Simulation summary

At the r2SCAN+rVV10 level, amorphous SiO2-Na2O-Al2O3 (19.5 mol% Na2O and 10.4 mol% Al2O3, balance SiO2) (remark: a learned potential made the glass; this method failed its lab check; its conductivities tend to be low) shows an Allen-Feldman thermal conductivity at room temperature of 0.843 W m-1 K-1 and a thermal diffusivity a (T = 300 K) of 0.438 mm²/s.
According to r2SCAN+rVV10, amorphous As26Ge21Se10Te43 (remark: a learned potential made the glass; this method failed its lab check; its conductivities tend to be low) has an Allen-Feldman thermal conductivity at room temperature of 0.136 W m-1 K-1 and a thermal diffusivity a (T = 300 K) of 0.107 mm²/s.
According to r2SCAN+rVV10, amorphous ZrO2-TiO2-Bi2O3 (33.3 mol% TiO2 and 11.1 mol% Bi2O3, balance ZrO2) (remark: a learned potential made the glass; this method failed its lab check; its conductivities tend to be low) has an Allen-Feldman thermal conductivity at room temperature of 0.894 W m-1 K-1 and a thermal diffusivity a (T = 300 K) of 0.364 mm²/s.
At the r2SCAN+rVV10 level, amorphous Al0.84Hf0.16O1.58 (remark: a learned potential made the glass; this method failed its lab check; its conductivities tend to be low) shows an Allen-Feldman thermal conductivity at room temperature of 1.19 W m-1 K-1 and a thermal diffusivity a (T = 300 K) of 0.481 mm²/s.
According to r2SCAN+rVV10, amorphous Y2O3-HfO2-Al2O3 (29.8 mol% Y2O3 and 22.9 mol% Al2O3, balance HfO2) (remark: a learned potential made the glass; this method failed its lab check; its conductivities tend to be low) has an Allen-Feldman thermal conductivity at room temperature of 0.865 W m-1 K-1 and a thermal diffusivity a (T = 300 K) of 0.355 mm²/s.
According to r2SCAN+rVV10, amorphous SiO2-SrO-Na2O (26.8 mol% SrO and 11.7 mol% Na2O, balance SiO2) (remark: a learned potential made the glass; this method failed its lab check; its conductivities tend to be low) has an Allen-Feldman thermal conductivity at room temperature of 0.624 W m-1 K-1 and a thermal diffusivity a (T = 300 K) of 0.321 mm²/s.
According to r2SCAN+rVV10, amorphous Ta2O5-Ga2O3-ZnO (36.1 mol% ZnO and 21.3 mol% Ga2O3, balance Ta2O5) (remark: a learned potential made the glass; this method failed its lab check; its conductivities tend to be low) has an Allen-Feldman thermal conductivity at room temperature of 0.726 W m-1 K-1 and a thermal diffusivity a (T = 300 K) of 0.303 mm²/s.
According to r2SCAN+rVV10, amorphous Ta62Ba15Zr13Ge10 oxide (remark: a learned potential made the glass; this method failed its lab check; its conductivities tend to be low) has an Allen-Feldman thermal conductivity at room temperature of 0.627 W m-1 K-1 and a thermal diffusivity a (T = 300 K) of 0.288 mm²/s.